DFT results

According to DFT-PBEsol, GaAl3P2As2 (P3m1) has a cell volume V of 172.7 Å³ and a number of formula units Z of 1.

According to TM, HfZrTaNb5S12 (P1) has a cell volume V of 413.4 Å³ and a number of formula units Z of 1.

At the DFT-r2SCAN level, K3LiPb2O6 (C2/m) shows a cell volume V of 354.5 Å³ and a number of atoms in the cell of 24.

According to DFT-r2SCAN, ZnScGaZrN4 (P3m1) has a cell volume V of 94.56 Å³ and a number of atoms in the cell of 8.

At the DFT-r2SCAN level, Hf2Co2Pt (P4/mbm) shows a cell volume V of 154.6 Å³, a number of atoms in the cell of 10 and a volume per atom of 15.46 Å³.

At the DFT-PBEsol level, CoPt3Ni2V3 (Imm2) shows a cell volume V of 239.3 Å³ and a number of atoms in the cell of 18.

At the SevenNet-0 (machine-learned potential) level, CsRbCd2OSe2 (P-1) shows a cell volume V of 424.6 Å³ and a number of atoms in the cell of 14.

At the DFT-HSE06 level, KOsO4 (I41/a) shows a cell volume V (Z = 4) of 428.4 Å³.

At the DFT (LDA) level, CaRhBi2 (P4/nmm) shows a cell volume V (8 atoms) of 190.6 Å³.

At the DFT-r2SCAN level, PtGaGe (P3m1) shows a cell volume V (9 atoms) of 159.7 Å³.

At the r2SCAN+rVV10 level, CuGaI4 (P-42c) shows a cell volume V of 421.7 Å³ and a number of formula units Z of 2.

At the DFT-r2SCAN level, Mn3Pt (P63/mmc) shows a cell volume V (8 atoms) of 93.19 Å³.

According to r2SCAN+rVV10, BiIn2O3F3 (Pbcm) has a cell volume V of 474.1 Å³, a number of formula units Z of 4 and a volume per atom of 13.17 Å³.

At the r2SCAN+rVV10 level, Cu3InO6 (Cmmm) shows a cell volume V of 205.6 Å³, a number of formula units Z of 2 and a volume per atom of 10.28 Å³.

At the MACE-MPA-0 (machine-learned potential) level, TaRh5 (Cmmm) shows a cell volume V of 175.8 Å³, a number of atoms in the cell of 12 and a volume per atom of 14.65 Å³.

According to DFT-r2SCAN, PbPdP2O7 (Pnma) has a cell volume V of 598.8 Å³, a number of formula units Z of 4 and a volume per atom of 13.61 Å³.

At the DFT-r2SCAN level, CoGaF6 (R-3) shows a cell volume V (hexagonal axes) of 279.6 Å³, a number of atoms in the cell of 24 and a volume per atom of 11.65 Å³.

According to PET-OMat-S (machine-learned potential), Co2TiSi2 (I4/mmm) has a cell volume V of 128.5 Å³ and a number of atoms in the cell of 10.

At the DFT-PBEsol level, HfV3CN2 (Imm2) shows a cell volume V of 147.4 Å³, a number of atoms in the cell of 14 and a volume per atom of 10.53 Å³.

According to DFT-r2SCAN, Ba3ZnOs2O9 (P-3m1) has a cell volume V (Z = 1) of 197.8 Å³ and a volume per atom of 13.19 Å³.

At the DFT-PBEsol level, Ni6BSn2 (Fm-3m) shows a cell volume V of 426.3 Å³, a number of formula units Z of 4 and a volume per atom of 11.84 Å³.

According to r2SCAN+U, BaTi8O16 (P-1) has a cell volume V of 307.2 Å³ and a number of atoms in the cell of 25.

According to rev-vdW-DF2, Sr3AsBi (Pmmn) has a cell volume V of 368.9 Å³ and a number of atoms in the cell of 10.

According to DFT (LDA), VPtGe (P21/m) has a cell volume V (Z = 2) of 84.21 Å³.

According to PET-OMat-S (machine-learned potential), AuCu3-type LaBi3 has a cell volume V of 126.6 Å³ and a number of atoms in the cell of 4.

At the DFT-r2SCAN level, In2GaAlO4 (I-4) shows a cell volume V of 245.5 Å³ and a number of atoms in the cell of 16.

At the DFT-r2SCAN level, La6InSn (P4/mmm) shows a cell volume V of 260.1 Å³ and a number of atoms in the cell of 8.

According to DFT-HSE06, SrCaCu2P2 (P-3m1) has a cell volume V of 118.3 Å³ and a number of formula units Z of 1.

According to DFT-r2SCAN, KCuH2 (I-42d) has a cell volume V of 213.4 Å³ and a number of formula units Z of 4.

According to r2SCAN+D3(BJ)-ATM, MgCuAs (P3m1) has a cell volume V of 104.1 Å³ and a number of formula units Z of 2.

According to DFT-r2SCAN, Hf3Zr2TaN6 (C2/m) has a cell volume V of 277.7 Å³ and a number of formula units Z of 2.

At the DFT-r2SCAN level, AuNbF6 (Fm-3m) shows a cell volume V of 675.0 Å³ and a number of formula units Z of 4.